w-boron monoarsenide
functional: DFT (LDA)
unit-cell volume (4 atoms): 53.13 Å³
volume per atom: 13.28 Å³

orthorhombic BaO5RuSn [Pbam, #55]
functional: DFT-r2SCAN
unit-cell volume (Z = 4): 457.6 Å³

layered perovskite MoO4Sr2 [I4/mmm, #139]
functional: PET-OMat-S (machine-learned potential)
unit-cell volume (14 atoms): 209.0 Å³
volume per atom: 14.93 Å³

monoclinic Gd7Ni8O16Sb [C2/m, #12]
functional: DFT-HSE06
unit-cell volume: 1030 Å³
number of atoms in the cell: 64

orthorhombic ditantalum silicide (Ta2Si) [Pnma, #62]
functional: r2SCAN+rVV10
unit-cell volume (12 atoms): 193.4 Å³

rhombohedral Ba2CeO6Pb [R-3, #148]
functional: DFT-r2SCAN
unit-cell volume (hexagonal axes, Z = 3): 493.5 Å³

rhombohedral GaGeTi3V3 [R3, #146]
functional: PET-OMAD-S (machine-learned potential)
unit-cell volume (hexagonal axes, Z = 3): 342.1 Å³

Li3YSb2 [P-3m1]
functional: DFT-r2SCAN
unit-cell volume: 128.5 Å³
number of formula units Z: 1